Simulation summary

Within r2SCAN meta-GGA, Pt5InGe in P4/mmm is found to have a total magnetic moment of 0.00 μB per formula unit.